Calculations on Tl2ThCl6 (space group P21/c) with r2SCAN+rVV10 yield a net magnetic moment of 0.00 μB per atom.
Calculations on Li4PdO4 (space group Pc) with r2SCAN yield a net magnetic moment of 0.00 μB per atom.
With PBE, we obtain for HgAs2O6 (space group P-31m) a net magnetic moment of 0.00 μB per atom.
Calculations on As2SeS (space group P1) with r2SCAN+rVV10 yield a net magnetic moment of 0.00 μB per atom.
With HSE06+D3, we obtain for paraguanajuatite (bismuth selenide) a net magnetic moment of 0.00 μB per atom.
With r2SCAN, we obtain for Li2IrSb (space group P4/nmm) a net magnetic moment of 0.00 μB per atom.
With PBE, we obtain for NiAg (space group I41/amd) a net magnetic moment of 0.11 μB per atom.
Calculations on nevskite (bismuth monoselenide) with r2SCAN+rVV10 yield a net magnetic moment of 0.00 μB per atom.
With r2SCAN, we obtain for Fe2IrSi (space group R-3m) a net magnetic moment of 1.33 μB per atom.
With PBEsol, we obtain for 1T-molybdenum disulfide a net magnetic moment of 0.00 μB per atom.
Calculations on Ti2Fe2AlC3 (space group P63/mmc) with r2SCAN yield a net magnetic moment of 0.00 μB per atom.
With r2SCAN+rVV10, we obtain for Mg3ONBr (space group R3m) a net magnetic moment of 0.00 μB per atom.
With r2SCAN+rVV10, we obtain for CaSe·2H2O (space group P4mm) a net magnetic moment of 0.00 μB per atom.
Calculations on Sb3S4I (space group P21/m) with r2SCAN+rVV10 yield a net magnetic moment of 0.00 μB per atom.
Calculations on potassium dichloroiodate (KICl2) (space group R-3m) with PBE yield a net magnetic moment of 0.00 μB per atom.
Calculations on Rb2W4O13 (space group P21/c) with r2SCAN yield a net magnetic moment of 0.00 μB per atom.